Calculated properties

r2SCAN+rVV10 gives monoclinic ScPaSr2As4 (P2/m) a hole mass (at 7° from [101]) of 0.27 m_e, a hole mass (along b) of 0.68 m_e and a hole mass (at 4° from [10−1]) of 5.9 m_e.